Computed values

Calculations on Na2RuO3 (#12) with DFT-LDA (remark: other calculations of this phase find no net moment) yield a net moment per formula unit of 1.05 μB.
With PBE+U, we obtain for Rb2MnSn2O6 (C2221) (remark: another spin order may be lower) a magnetic moment per formula unit of 5.00 μB.
With r2SCAN meta-GGA, we obtain for ThCo2GeAs (#107) (remark: the magnetic order is undecided) a net magnetic moment of 1.81 μB per formula unit.
With r2SCAN meta-GGA, we obtain for Cu4MnF7 (#216) (remark: another spin order may be lower) a net magnetic moment of 4.00 μB per formula unit.
With r2SCAN meta-GGA, we obtain for Co10Sb3 (#194) a total spin moment of 17.33 μB/formula unit.
With DFT (PBE), we obtain for Be3MnCoZn3 (P-4m2) (remark: another spin order may be lower) a net moment per formula unit of 2.09 μB.
Calculations on NiFe2SiO6 (P-1) with HSE06 hybrid DFT yield a magnetic moment of 2.0 μB per formula unit.
Calculations on SmTlTe2 (#166) with HSE06 hybrid DFT (remark: other calculations of this phase find no net moment) yield a total spin moment of 5.03 μB/formula unit.
With r2SCAN+rVV10, we obtain for In2TeSe2 (#109) a magnetic moment of 0.00 μB/formula unit.
Calculations on Cs2RbBaBi4O12 (#123) with r2SCAN+rVV10 yield a net magnetic moment per formula unit of 0.00 μB.
With r2SCAN meta-GGA, we obtain for LaY14Zr (#123) a magnetic moment of 0.00 μB/formula unit.
Calculations on Mn2Ni4CuAl (I4/mmm) with r2SCAN meta-GGA yield a total magnetic moment of 9.86 μB per formula unit.
Calculations on PrRh2Si2 (#139) with r2SCAN meta-GGA (remark: 4f moments left out) yield a total spin moment per formula unit of 0.00 μB.
With MVS, we obtain for Sc6CrIr5 (#71) (remark: another spin order may be lower) a magnetic moment of 3.20 μB/formula unit.
Calculations on Sc3TlB5 (#166) with r2SCAN meta-GGA yield a total spin moment of 0.00 μB/formula unit.
With r2SCAN meta-GGA, we obtain for Y7In3O2 (#139) a magnetic moment per formula unit of 0.00 μB.
Calculations on Sc2Ni7 (#166) with r2SCAN meta-GGA (remark: the magnetic order is undecided) yield a total magnetic moment per formula unit of 1.81 μB.
Calculations on ThNiPb (#216) with r2SCAN meta-GGA yield a magnetic moment of 0.00 μB/formula unit.
Calculations on Zr3N3SCl (#166) with r2SCAN+rVV10 yield a net moment of 0.00 μB per formula unit.
With HSE06+D3, we obtain for Co2Si (Pnma) (remark: in its own antiferromagnetic order) a magnetic moment per formula unit of 0.00 μB.
Calculations on GaSBr (#31) with HSE06+D3 yield a total magnetic moment per formula unit of 0.00 μB.
Calculations on Cu2Cd3Cl8 (#12) with r2SCAN+rVV10 yield a net magnetic moment of 0.00 μB/formula unit.
Calculations on MnAu2Al (#225) with DFT (PBE) yield a magnetic moment of 3.89 μB per formula unit.
Calculations on Fe3Al (#225) with revTPSS yield a total magnetic moment of 6.02 μB per formula unit.